Computed values

crystal & symmetry & system & functional & frequency ω at which the normalized cumulative κ$_L$ of 100 nm grains reaches 50% [1/cm] & frequency ω at which the normalized cumulative κ$_L$ of 100 nm grains reaches 90% [1/cm] \\
\hline
trigonal IrAlLaO$_6$ & P-31c, trigonal & at 300 K & DFT (r2SCAN) & 73 & 219 \\
PdSeO3 & C2/m & at 300 K & r2SCAN+rVV10 & 61 & 239 \\
rhombohedral YAsO$_3$ & R3m, rhombohedral & at 600 K & DFT (r2SCAN) & 62 & 143 \\
Ba4YbRu3O12 & Cm & at 300 K & DFT (r2SCAN) & 58 & 195 \\
rhombohedral InBiO$_3$ & R-3, rhombohedral & at 300 K & DFT (r2SCAN) & 57 & 272 \\
tetragonal CaSrO$_2$ & P4/mmm, tetragonal & at 300 K & DFT (r2SCAN) & 105 & 257 \\
orthorhombic Ga$_5$As$_3$Se$_3$ & Pmm2, orthorhombic & at 600 K & r2SCAN+rVV10 & 60 & 134 \\
rhombohedral Nb$_4$SnBa$_6$O$_{18}$ & R-3m, rhombohedral & at 600 K & DFT (r2SCAN) & 61 & 316 \\
orthorhombic Al$_4$SrBaO$_8$ & Imm2, orthorhombic & at 600 K & DFT (r2SCAN) & 108 & 569 \\
orpiment (As2S3) & P21/c & at 600 K & r2SCAN+rVV10 & 51 & 106 \\
monoclinic SnSr$_5$Se$_6$ & C2/m, monoclinic & at 300 K & r2SCAN+rVV10 & 79 & 143 \\
monoclinic PtCu$_2$Y$_2$Ba$_3$O$_{10}$ & C2/m, monoclinic & at 300 K & DFT (r2SCAN) & 70 & 277 \\